Computed values

[r2SCAN+rVV10] Cs4AuI3 (cesium gold iodide) [Cmmm, orthorhombic]: electron density-of-states effective mass = 2.8 m_e, effective DOS N_c (T = 300 K) = 1.2e+20 cm⁻³, energy separation to the next conduction band = 0.29 eV, hole effective mass m_h* = 5.6 m_e, hole DOS mass m_dh = 6.9 m_e, hole effective density of states (Nv) at 300 K = 4.5e+20 cm⁻³
[r2SCAN+SOC] ordered In0.2Al0.8As0.4Sb0.6 [Cm, monoclinic] (remark: doubtful: it includes the strain energy of another functional's geometry): E_f = -0.4 eV atom⁻¹
[r2SCAN] I1 Mo1 Na1 O6 [P21, monoclinic]: average Na Bader charge = 0.90 e, average Mo Bader charge = 2.83 e, average I Bader charge = 2.67 e, average O Bader charge = -1.07 e
[r2SCAN+rVV10] BaAgAsS4 [I-4]: effective mass of electrons in the (001) plane = 2.7 m_e, c-axis electron effective mass = 2.7 m_e
[r2SCAN+rVV10] stannite-type Cu2CdSnTe4: E_f = -0.2 eV atom⁻¹
[r2SCAN+rVV10 and r2SCAN] potassium tetrathiovanadate [Pnma, orthorhombic]: α_e = 5.55, hole Fröhlich coupling constant = 4.13, hole polaron binding energy = 100 meV, polaron mass for holes = 4.9 m_e, effective LO phonon energy ħω_LO = 23 meV
[r2SCAN] Pb2CdOsO6 [P21/c]: nearest-neighbour bond length d(Os–O) = 1.93 Å, nearest-neighbour bond length d(Cd–O) = 2.29 Å, nearest-neighbour bond length d(Pb–O) = 2.42 Å
[r2SCAN+rVV10] melt-quenched amorphous 82.4SiO2-17.6P2O5 (mol%) (remark: a learned potential made the glass): electronic dielectric constant ε_el = 2.26, static dielectric constant = 4.32
[r2SCAN] ordered Zr0.25Ti0.75Au [P4mm, tetragonal]: ρλ figure of merit along the worst transport axis = 25.8 ×10⁻¹⁶ Ω m²
[r2SCAN] LaAg9Zn3 intermetallic [C2/m, monoclinic]: average La Bader charge = 1.61 e, average Ag Bader charge = -0.23 e, average Zn Bader charge = 0.17 e
[r2SCAN] Mg2CuAu8 intermetallic [Immm, orthorhombic]: nearest-neighbour bond length d(Cu–Au) = 2.52 Å, nearest-neighbour bond length d(Mg–Au) = 2.77 Å
[MACE-MPA-0 (machine-learned potential)] Ta4IrRhNi16 intermetallic [P-1, triclinic]: B_0 = 219 GPa
[r2SCAN+rVV10] As2 Cs2 Ga2 O1 [C2/m, monoclinic]: E above hull = 5 meV per atom, cohesive energy per atom = 3.39 eV atom⁻¹, density ρ = 5.22 g/cm3
[HSE06] CoSn8 [P-62m]: mean atomic volume = 25 Å3/atom
[derived from the RPA on the spins' coupling (on r2SCAN+U's orbitals)] SrMoF6 (strontium molybdenum fluoride) [C2/m, monoclinic] (remark: too small to rank the orders): E_FM − E_AFM for the lowest antiparallel configuration (RPA) = 0.2 meV per magnetic atom
[PBE+D3] hydroxyl topaz (Al2SiO4(OH)2) [Pnma, orthorhombic]: E_f = -2.4 eV atom⁻¹